| crystal | space group | functional | remark | net moment per formula unit [μB] |
|---|---|---|---|---|
| stillwellite-type BaBAsO5 | - | r2SCAN | - | 0.00 |
| RbPtBr3 | C2/m | r2SCAN+rVV10 | - | 0.00 |
| UPdSb2 | P4/nmm | LDA (VWN) | - | 0.00 |
| Fe7Co3Al10 | P2/m | PBEsol | the magnetic order is undecided | 4.10 |